Simulation summary

According to r2SCAN+rVV10, Rb3U2NpSe6 (C2/m) has a distance to the next valence band of its spin of 0.02 eV.
According to HSE, a Mo-on-Sn substitution (Mo(Sn)) in amorphous tin-oxygen (33.3 at.% Sn and 66.7 at.% O) (remark: this method missed its lab check; a learned potential made the glass) has a standard deviation over sites of the vertical level above valence band (charge +1 to +2) of 0.31 eV and a standard deviation over sites of the vertical level above valence band (charge 0 to +1) of 0.19 eV.
At the r²SCAN level, the InPdPtY(110) surface (#216) (d_slab = 11.8 Å) shows a work function of 3.6 eV.
According to HSE06+BSE, MgBeSe2 (#115) has a refractive index at 589 nm with excitons of 2.494.
At the r²SCAN level, ZnPt2Rh (#65) shows a unscreened plasma energy of free electrons of 7.18 eV, a least unscreened plasma energy over polarisations of 6.39 eV, a plasmonic quality −ε1/ε2 at 633 nm of 0.81, a sunlight absorbed by an opaque piece of 25 %, a daylight through a 10 nm film of 21 % and a width of hyperbolic range of 0.00 eV.
According to LDA, LiAl2TaO6 (Pnnm) has a mean electron mass of 1.45 electron masses.
According to r2SCAN+rVV10, C16H26N2O7 (#1) has an elastic constant (C44) of 6.2 GPa, an elastic constant (C55) of 5.7 GPa, an elastic constant (C66) of 6.0 GPa, an elastic constant (C14) of -0.1 GPa, an elastic constant (C15) of 0.5 GPa and an elastic constant (C16) of 5.4 GPa.
According to r2SCAN+U, Cr2AlBa2F11 (#145) has a field gradient Vzz (Al) of -0.41 ×10²¹ V/m², a field gradient's asymmetry (Al) of 0.83, a quadrupole coupling size (Al) of 1.44 MHz and a highest NQR line (Al) of 0.392 MHz.